Simulation summary

We ran r²SCAN on AuY4Te [Pnma] and found that its electrons per atom (filled shells, Te 5p) is 4.4 and its band centre from the Fermi level (filled shells, Te 5p) is -4.33 eV.
We ran r2SCAN+rVV10 on Cs4Th2P6S18 [P-1] and found that its electrons per atom (filled shells, S 3p) is 4.6 and its band centre from the valence band top (filled shells, S 3p) is -2.12 eV.
When Ba3Ce2ThAs6 [C2/m] is calculated with r2SCAN+rVV10, the electrons per atom (filled shells, Ba 5p) is 6.0, the band centre from the valence band top (filled shells, Ba 5p) is -12.71 eV, the electrons per atom (filled shells, Ce 5d) is 2.2, the electrons per atom (filled shells, Ce 4f) is 1.0, the band centre from the valence band top (filled shells, Ce 4f) is -0.45 eV and the electrons per atom (filled shells, Th 6d) is 2.5.
We ran r²SCAN on Cu3NiHf2 [P4mm] and found that its electrons per atom (filled shells, Hf 5d) is 3.3, its band centre from the Fermi level (filled shells, Hf 5d) is -2.78 eV, its electrons per atom (filled shells, Ni 3d) is 8.8, its band centre from the Fermi level (filled shells, Ni 3d) is -2.06 eV, its electrons per atom (filled shells, Cu 3d) is 9.6 and its band centre from the Fermi level (filled shells, Cu 3d) is -3.69 eV.
We ran r2SCAN+rVV10 on C7H17NO2Si [P21] and found that its electrons per atom (filled shells, C 2p) is 3.2, its band centre from the valence band top (filled shells, C 2p) is -3.78 eV, its electrons per atom (filled shells, O 2p) is 4.7 and its band centre from the valence band top (filled shells, O 2p) is -2.48 eV.
When Zn6PdSc2 [C2/m] is calculated with r²SCAN, the electrons per atom (filled shells, Sc 3d) is 2.1, the band centre from the Fermi level (filled shells, Sc 3d) is -1.74 eV, the electrons per atom (filled shells, Pd 4d) is 9.5, the band centre from the Fermi level (filled shells, Pd 4d) is -3.52 eV, the electrons per atom (filled shells, Zn 3d) is 10 and the band centre from the Fermi level (filled shells, Zn 3d) is -7.59 eV.
We ran r²SCAN on SnCu2Hf2 [P4/mbm] and found that its electrons per atom (filled shells, Sn 5p) is 3.3 and its band centre from the Fermi level (filled shells, Sn 5p) is -3.56 eV.
When RhBi3O7 [C2221] is calculated with r²SCAN, the electrons per atom (filled shells, O 2p) is 4.9 and the band centre from the Fermi level (filled shells, O 2p) is -3.72 eV.